DFT results

compound  symmetry  functional  result
Y4SiTeS2  P2/m  r2SCAN  bulk resistivity times mean free path along the axis where the product is largest 37.6 ×10⁻¹⁶ Ω m²
Mn4SnTe8  R-3m  r2SCAN+rVV10  bulk resistivity times mean free path along the axis where the product is largest 47.9 ×10⁻¹⁶ Ω m²; spin polarization of the current 92 %
HfGe2  Fddd  r2SCAN  bulk resistivity times mean free path along the axis where the product is largest 14.3 ×10⁻¹⁶ Ω m²
LaYPt  P4/nmm  r2SCAN  bulk resistivity times mean free path along the axis where the product is largest 14.7 ×10⁻¹⁶ Ω m²
Sr2Sc2Bi2S  I4/mmm  r2SCAN+rVV10  bulk resistivity times mean free path along the axis where the product is largest 68.0 ×10⁻¹⁶ Ω m²; spin polarization of the current 32 %
Ta5Nb6Pt  Immm  r2SCAN  bulk resistivity times mean free path along the axis where the product is largest 9.61 ×10⁻¹⁶ Ω m²
YScGa3  Cmcm  r2SCAN  bulk resistivity times mean free path along the axis where the product is largest 56.0 ×10⁻¹⁶ Ω m²
Sc2BiO  P4/nmm  r2SCAN  bulk resistivity times mean free path along the axis where the product is largest 223 ×10⁻¹⁶ Ω m²
Sr2Au2Sn  C2/c  r2SCAN  bulk resistivity times mean free path along the axis where the product is largest 82.5 ×10⁻¹⁶ Ω m²
Ce3Ru2In3  C2/m  r2SCAN  bulk resistivity times mean free path along the axis where the product is largest 41.2 ×10⁻¹⁶ Ω m²; spin polarization of the current 2 %
AlCrO4  Cmmm  r2SCAN+U  bulk resistivity times mean free path along the axis where the product is largest 95.2 ×10⁻¹⁶ Ω m²; spin polarization of the current 100 %
CaLa2MgO  P4/mmm  r2SCAN+rVV10  bulk resistivity times mean free path along the axis where the product is largest 24.3 ×10⁻¹⁶ Ω m²
Co2SbTe2  P6_3/mmc  r2SCAN+rVV10  bulk resistivity times mean free path along the axis where the product is largest 42.6 ×10⁻¹⁶ Ω m²
LaMgSb2  P4/nmm  r2SCAN+rVV10  bulk resistivity times mean free path along the axis where the product is largest 42.6 ×10⁻¹⁶ Ω m²; spin polarization of the current -1 %
Ag8In2Al  C2/m  r2SCAN  bulk resistivity times mean free path along the axis where the product is largest 16.8 ×10⁻¹⁶ Ω m²
Y2RuB6  Pbam  r2SCAN  bulk resistivity times mean free path along the axis where the product is largest 117 ×10⁻¹⁶ Ω m²